| Formula | Symmetry | Case | Functional | Result |
|---|---|---|---|---|
| KGaCl4 | Pnma | - | r2SCAN+rVV10 shifted to the HSE06 gap | refractive index n_a at 589 nm 1.67; refractive index at 589 nm for light polarized along b 1.66; c-axis refractive index at 589 nm 1.66 |
| monoclinic Y6CTe2 | No. 14 | - | r2SCAN+rVV10 | free-carrier plasma frequency 1.40 eV; RMS Fermi velocity 1.65 ×10⁵ m/s; bulk resistivity × electron mean free path 45.3 ×10⁻¹⁶ Ω m²; lowest Drude plasma frequency 1.32 eV; maximum plasma frequency 1.48 eV; figure of merit ρλ along the optimal transport axis 41.0 ×10⁻¹⁶ Ω m² |
| BiBS3O12 | C2/c | - | DFT-r2SCAN | electron occupation of the 3p subshell per sulfur atom 1.3; barycentre of the filled part of the S 3p band referenced to the valence band edge E_v -6.41 eV; electron occupation of the 2p subshell per oxygen atom 4.8; barycentre of the filled part of the O 2p band referenced to the valence band edge E_v -3.07 eV |
| tetragonal AlGaRh2Ni2Ti2 | No. 115 | - | DFT-r2SCAN | real part of the dielectric function at 633 nm 11; imaginary part of the dielectric function at 633 nm 22 |
| B6O | R-3m | holes | r2SCAN + spin-orbit coupling | Seebeck coefficient α for a doping density of 1e+18/cm³ at 600 K 634 μV K⁻¹; Seebeck coefficient α for a doping density of 1e+19/cm³ at 600 K 437 μV K⁻¹; Seebeck coefficient α for a doping density of 1e+20/cm³ at 600 K 247 μV K⁻¹; Seebeck coefficient α for a doping density of 1e+21/cm³ at 600 K 113 μV K⁻¹ |
| orthorhombic BiAuNa2 | No. 63 | - | r2SCAN+rVV10 shifted to the HSE06 gap | calculated onset energy in excess of the band gap E_g 0.18 eV; photon energy at which the direct absorption coefficient reaches 10 μm⁻¹ 0.97 eV; direct-transition absorption coefficient α(589 nm) 51 per μm; ideal solar cell efficiency η (thickness L = 0.5 μm, direct absorption) 19.2 % |
| rhombohedral AlGa2Au4Sr | No. 166 | - | DFT-r2SCAN | magnitude of C_Q(Ga) 35.3 MHz; Ga NQR frequency ν_NQR (highest line) 17.7 MHz; principal component of the electric field gradient at the aluminum site 0.61 ×10²¹ V/m²; EFG asymmetry parameter η at the Al site 0.00; magnitude of C_Q(Al) 2.18 MHz; Al NQR frequency ν_NQR (highest line) 0.653 MHz |
| cubic CdPr | No. 221 | (100) facet, terminated by Pr over Cd | DFT-r2SCAN | work function Φ 3.0 eV |
| Zr4VRu5 | P4/mmm | - | DFT-r2SCAN | ρλ figure of merit along the worst transport axis 25.5 ×10⁻¹⁶ Ω m² |
| monoclinic Au5Ge2Bi2 | No. 12 | - | DFT-r2SCAN | interband ε_2 at 3 eV 12; interband ε_2 at 5 eV 5.2 |
| FeCo6Ga | P-6m2 | - | DFT-r2SCAN | shortest Co–Co distance 2.48 Å; nearest-neighbour Co–Ga distance 2.51 Å; nearest-neighbour Fe–Co distance 2.51 Å |
| KBiPo2 | R-3m | - | r2SCAN+rVV10 | mean Bader basin volume V_Bader of K 23.4 Å3; mean Bader basin volume V_Bader of Bi 28.8 Å3; mean Bader basin volume V_Bader of Po 51.8 Å3 |
| monoclinic Al2S3 | No. 9 | - | DFT-r2SCAN | volume 22 A^3/atom |
| β-TiAl2O5 | - | - | DFT-r2SCAN | high-frequency edge of the phonon DOS 957 cm-1; maximum ω_LO(Γ) 957 cm-1; average phonon frequency 457 cm-1; first-moment Debye temperature 877 K; largest gap in the phonon spectrum 0 cm-1; ZPE 85.0 meV atom⁻¹ |
| cubic GaPd2Mg | No. 225 | - | WC | density of states N(E) averaged over approximately E_F ± 0.2 eV 0.387 states/eV per atom; Fermi-surface average of v_F 8.875 10⁵ m/s; elastic stiffness c11 149.7 GPa; elastic stiffness c12 130.7 GPa |
| Mg2ZrRh3 | P-3m1 | - | DFT-r2SCAN | unscreened intraband plasma energy 4.57 eV; unscreened plasma energy (minimum over polarisation directions) 4.30 eV; lowest bulk plasmon energy 13.71 eV; plasmonic quality factor −ε_1/ε_2 at 633 nm 0.12; absorptance averaged over the solar spectrum in the opaque limit 41 %; fraction of daylight transmitted by a 10-nm-thick film 26 % |